DFT results

SrLaNaSSe2 in Cmcm
functional: hybrid DFT (HSE06)
unit cell volume: 661.3 Å³
number of formula units Z: 4